triclinic Sn$_3$P$_4$O$_{12}$F$_6$ [P-1, #2]
functional: r2SCAN+rVV10
heat of formation: -2.33 eV per atom

trigonal LaCd$_2$Ge$_2$ [P-3m1, #164]
functional: GGA-PBEsol
ρλ perpendicular to the c-axis: 15.96 10⁻¹⁶ Ω m²
bulk resistivity × MFP, c direction: 14.44 10⁻¹⁶ Ω m²
isotropic Poisson ratio (VRH): 0.350
v$_L$ (polycrystal): 3.677 km s⁻¹
v$_t$ (polycrystal): 1.764 km s⁻¹
θ$_D$ from the mean sound velocity: 204.4 K

wurtzite InN [P63mc], +2.4% biaxial strain in the (0001) plane, other dimensions held
functional: GFN1-xTB (tight binding)
E$_{strained}$ − E$_{unstrained}$: 10.35 meV per atom
average in-plane stress (tensile positive): 3.751 GPa

hexagonal BiHf$_4$Te$_3$ [P-6m2, #187]
functional: r²SCAN
mean atomic volume: 23.8 Å^3/atom

rhombohedral InAlN$_2$ [R-3m, #166]
functional: PET-OMat-S (machine-learned potential)
mean atomic volume: 10.7 Å^3/atom

monoclinic MoSI [P2$_1$/m, #11]
functional: r²SCAN
theoretical density: 5.18 g/cc
energy above the convex hull of competing phases: 177 meV per atom
cohesion energy: 3.83 eV per atom

tetragonal Ca$_4$Eu$_2$Mg$_3$ [I4/mcm, #140]
functional: GGA-PBE
magnetic moment per atom: 1.73 μB per atom

rhombohedral ZnAl$_3$ZrN$_5$ [R3m, #160]
functional: r2SCAN+rVV10
calculated Kane energy at the minimum direct band gap: 0.00 eV

ZrMnRh2 [Fm-3m]
functional: r²SCAN
magnetic moment per atom: 1.22 μB per atom

PbSi2O5 [Pmn21]
functional: GGA-PBE
theoretical density: 4.46 g/cc
energy above the convex hull of competing phases: 55 meV per atom
cohesion energy: 5.80 eV per atom

cubic Na$_3$Ir$_4$Ge$_4$ [I-43m, #217]
functional: GGA-PBEsol
electrical resistivity due to phonon scattering at room temperature along the least resistive direction: 92.57 μΩ cm
ratio of the largest to the smallest principal resistivity: 1.00
phonon-limited electrical resistivity at 77 K from the Ziman formula: 16.85 μΩ cm
phonon-limited TCR at room temperature: 0.35 % per K
τ$_{Drude}$(300 K): 8.5 fs
unscreened plasma energy ħω_p calculated with the PBEsol functional: 2.49 eV

SrPtGe3 [I4mm]
functional: the RPA on formation and cohesion (on PBEsol's orbitals)
RPA-calculated E$_{form}$: -0.61 eV per atom

tetragonal YbBi$_2$O$_4$Cl [P4/mmm, #123]
functional: GGA-PBEsol
f-electron excitation energy to the unoccupied bands in the Hubbard-I approximation: 7.5 eV

trigonal CaMg$_2$PBi [P3m1, #156]
functional: GGA-PBEsol
remark: doubtful
static dielectric constant ε$_0$: 18.4

tetragonal In$_5$Sb [P-42m, #111]
functional: r2SCAN+rVV10
mean atomic volume: 26.6 Å^3/atom

hexagonal Na$_3$Sb [P6$_3$/mmc, #194]
functional: r²SCAN
calculated minimum direct energy gap: 0.995 eV
experimental value: band gap = 1.1 eV (α)